First-principles data

At the DFT (LDA) level, body-centered cubic lead shows a unit cell volume (2 atoms) of 59.07 Å³ and a volume per atom of 29.54 Å³. According to r2SCAN+rVV10, ordered ZnSe₀.₈₇₅S₀.₁₂₅ (F4̄3m) has a unit cell volume (64 atoms) of 1410 Å³. At the MACE-MPA-0 (machine-learned potential) level, Al₂NiCo (P2₁) shows a unit cell volume (Z = 2) of 97.15 Å³. According to DFT-PBE, NaHZnP₂O₇ (P1̄) has a unit cell volume of 273.2 Å³, a number of formula units Z of 2 and a volume per atom of 11.38 Å³. According to r2SCAN+D3(BJ), Na₂SiTeO₆ (R3) has a unit cell volume (hexagonal axes) of 335.7 Å³ and a number of atoms in the cell of 30. At the DFT-r2SCAN level, Cu₂Ge (Fm3̄m) shows a unit cell volume (Z = 4) of 177.8 Å³. According to DFT-r2SCAN, Mn₅B₃ (I4/mcm) has a unit cell volume of 291.5 Å³, a number of atoms in the cell of 32 and a volume per atom of 9.110 Å³. At the DFT-HSE06 level, layered hexagonal aluminum nitride (P6₃/mmc) shows a unit cell volume (4 atoms) of 38.72 Å³. At the DFT-PBEsol level, Mg2Zn5STe6 (R3m) shows a unit cell volume (hexagonal axes) of 1177 Å³, a number of formula units Z of 3 and a volume per atom of 28.03 Å³. According to rVV10, ReNb₃S₆Se₂ (Imm2) has a unit cell volume (Z = 2) of 482.3 Å³. At the SevenNet-l3i5 (machine-learned potential) level, CoIrTiGe (I4̄m2) shows a unit cell volume of 108.9 Å³ and a number of atoms in the cell of 8. According to DFT-r2SCAN, Pt₃Co₅Ge₄ (Pm) has a unit cell volume (Z = 1) of 158.4 Å³ and a volume per atom of 13.20 Å³. At the r2SCAN+rVV10 level, ZnAgLiS₂ (P2/m) shows a unit cell volume of 173.8 Å³ and a number of formula units Z of 2. According to DFT-r2SCAN, FeAlO₃ (R3̄c) has a unit cell volume (hexagonal axes) of 305.1 Å³ and a number of atoms in the cell of 30. According to PET-OMAD-S (machine-learned potential), SnInAu (P4₂/mmc) has a unit cell volume of 144.1 Å³ and a number of formula units Z of 2. At the DFT-PBEsol level, Sr4SSe3 (R-3m) shows a unit cell volume (hexagonal axes, 24 atoms) of 694.1 Å³. At the DFT-PBE level, TlMg₂Li (Fm3̄m) shows a unit cell volume (Z = 4) of 343.2 Å³ and a volume per atom of 21.45 Å³. According to SevenNet-0 (machine-learned potential), Bi₂LiNaF₁₂ (R3̄m) has a unit cell volume (hexagonal axes) of 896.4 Å³ and a number of formula units Z of 3. According to DFT (LDA), Ga₂PbO₄ (Cc) has a unit cell volume (Z = 4) of 408.5 Å³. At the PW91 level, Zn4SnSeTe4 (P4mm) shows a unit cell volume (Z = 1) of 287.2 Å³ and a volume per atom of 28.72 Å³. According to DFT-PBEsol, Al₂Hf₆CN (C2/m) has a unit cell volume (20 atoms) of 332.6 Å³. According to DFT-PBE, Ta3NiGa2B (Fd-3m) has a unit cell volume of 1609 Å³ and a number of formula units Z of 16. At the MACE-MPA-0 (machine-learned potential) level, CoMnSi₂ (P2₁) shows a unit cell volume of 88.96 Å³ and a number of atoms in the cell of 8. At the DFT (LDA) level, PtCu (P3m1) shows a unit cell volume (6 atoms) of 78.22 Å³. According to DFT-r2SCAN, BeP₂ (beryllium diphosphide) (C2/c) has a unit cell volume (Z = 16) of 757.9 Å³. At the r2SCAN+rVV10 level, ZrPdF₈ (Cccm) shows a unit cell volume of 1226 Å³ and a number of atoms in the cell of 80. According to EAM (force field), MgAgAl4 (C2/m) has a unit cell volume of 208.9 Å³ and a number of atoms in the cell of 12. At the DFT-r2SCAN level, Sr3Ti2Ge3O11 (Cmmm) shows a unit cell volume (38 atoms) of 508.4 Å³. According to DFT-r2SCAN, NiRh₂Ti (P4/mmm) has a unit cell volume of 52.72 Å³, a number of formula units Z of 1 and a volume per atom of 13.18 Å³. According to DFT-PBEsol, Cd12S9Te2Se (P31m) has a unit cell volume of 636.2 Å³ and a number of formula units Z of 1. According to MACE-MPA-0 (machine-learned potential), AlRuTa₂ (Immm) has a unit cell volume (Z = 2) of 129.3 Å³. At the r2SCAN+rVV10+SOC level, MgSiF6 (Fm-3m) shows a unit cell volume (32 atoms) of 388.0 Å³.